Q: What does vdW-DF-C09 give for NiCu2Al (F-43m)?
A: The unit cell volume is 185.9 Å³, the number of atoms in the cell is 16 and the volume per atom is 11.62 Å³.

Q: What does SG4 give for Zn3AlO4 (I-42m)?
A: The unit-cell volume (Z = 2) is 188.7 Å³.

Task: estimate the r2SCAN+D3(BJ) result for arsenic sulfoiodide (P3m1, trigonal).
Answer: unit cell volume 80.09 Å³ and number of formula units Z 1

Q: What does HSE06 give for AlGa3SbAs3 (Pm, monoclinic)?
A: The cell volume V is 194.9 Å³, the number of formula units Z is 1 and the volume per atom is 24.36 Å³.

Q: What does PBEsol give for YRhAu2 (I4/mmm, tetragonal)?
A: The unit cell volume (8 atoms) is 141.1 Å³.

Task: estimate the PBEsol result for GaAlNAs (P3m1, trigonal).
Answer: unit-cell volume 65.94 Å³ and number of atoms in the cell 4

Task: estimate the r2SCAN result for Y2Cu2Te (P-6m2).
Answer: unit cell volume (Z = 1) 115.9 Å³

Task: estimate the PBEsol result for rocksalt tin(II) telluride.
Answer: volume of the unit cell (8 atoms) 248.3 Å³ and volume per atom 31.04 Å³

Q: What does WC give for β-gallium(III) nitride?
A: The unit-cell volume is 94.61 Å³ and the number of formula units Z is 4.

Q: What does PET-OMAD-S (machine-learned potential) give for AgTeO (P1, triclinic)?
A: The volume of the conventional unit cell is 114.6 Å³ and the number of atoms in the cell is 6.

Task: estimate the r2SCAN result for Pb2Tm6MnS14 (P3, trigonal).
Answer: unit cell volume (Z = 1) 498.9 Å³

Q: What does vdW-DF give for AuAl (Pnma)?
A: The volume of the conventional unit cell (8 atoms) is 150.4 Å³.

Task: estimate the PBEsol result for langasite-type STGS.
Answer: unit cell volume 301.1 Å³ and number of formula units Z 1

Q: What does PBEsol give for rutile magnesium fluoride?
A: The unit-cell volume is 65.99 Å³, the number of formula units Z is 2 and the volume per atom is 11.00 Å³.

Q: What does SevenNet-0 (machine-learned potential) give for SrBiPO6 (P312, trigonal)?
A: The unit cell volume is 125.0 Å³ and the number of formula units Z is 1.

Q: What does r2SCAN+SOC give for YCuP (P-6m2)?
A: The cell volume (3 atoms) is 52.63 Å³.

Task: estimate the PBEsol result for SrAu4ZnIn (I-4m2, tetragonal).
Answer: unit-cell volume 275.3 Å³ and number of formula units Z 2

Q: What does HISS give for HfTa3Nb2Ru6 (P4mm, tetragonal)?
A: The unit cell volume is 189.5 Å³ and the number of formula units Z is 1.

Q: What does SevenNet-l3i5 (machine-learned potential) give for In3Al2P4Sb (R3m)?
A: The unit cell volume (hexagonal axes) is 779.0 Å³ and the number of formula units Z is 3.

Task: estimate the LDA result for Ti2V2Ir (I4/mmm, tetragonal).
Answer: unit cell volume (Z = 2) 137.8 Å³

Task: estimate the r2SCAN result for Y2CuAu3Al4 (P-4m2, tetragonal).
Answer: volume of the unit cell 189.2 Å³ and number of formula units Z 1

Q: What does PET-MAD-S 1.6 (machine-learned potential) give for yttrium fluoroselenide (P63/mmc, hexagonal)?
A: The unit cell volume (Z = 2) is 110.4 Å³.

Q: What does r2SCAN+rVV10 give for CsBrCl4 (I4/mcm)?
A: The cell volume V (Z = 4) is 840.2 Å³.

Q: What does LDA give for In3AlSe4 (I-42m, tetragonal)?
A: The cell volume V is 397.9 Å³ and the number of formula units Z is 2.